Calculated properties

compound & space group & method & result \\
\hline
CdZnSe$_2$ & No. 156 & Stillinger-Weber (force field) & volume of the conventional unit cell 100.4 Å³; number of atoms in the cell 4; volume per atom 25.09 Å³ \\
Tl$_2$MoF$_6$ & No. 139 & r2SCAN+U & volume of the conventional unit cell (Z = 2) 323.3 Å³; volume per atom 17.96 Å³ \\
Sb$_2$Te$_3$ & No. 164 & r2SCAN+rVV10 & volume of the conventional unit cell (Z = 1) 166.9 Å³ \\
Cu3Au-type PtNi$_3$ & - & PBE & volume of the conventional unit cell 48.86 Å³; number of formula units Z 1 \\
TiCl2F & P42/mmc & r2SCAN+U+rVV10 & volume of the conventional unit cell 163.4 Å³; number of atoms in the cell 8 \\
CdLa$_2$MnO$_6$ & No. 148 & MACE-MPA-0 (machine-learned potential) & volume of the conventional unit cell (hexagonal axes, Z = 3) 400.3 Å³ \\
PtAuO2 & P2/m & PBEsol & volume of the conventional unit cell 111.8 Å³; number of atoms in the cell 8 \\
Lu6Pb3O2 & I4/mmm & MACE-MPA-0 (machine-learned potential) & volume of the conventional unit cell (Z = 2) 521.3 Å³ \\
Mg$_3$Ga$_2$Al & No. 72 & r²SCAN & volume of the conventional unit cell 470.8 Å³; number of atoms in the cell 24 \\
spinel HgAl$_2$S$_4$ & - & r2SCAN+rVV10 & volume of the conventional unit cell (56 atoms) 1086 Å³ \\
TaNbP2 & P-6m2 & LDA & volume of the conventional unit cell 61.06 Å³; number of atoms in the cell 4 \\
GeSi3 & C2/m & PET-MAD-S 1.6 (machine-learned potential) & volume of the conventional unit cell 332.1 Å³; number of formula units Z 4 \\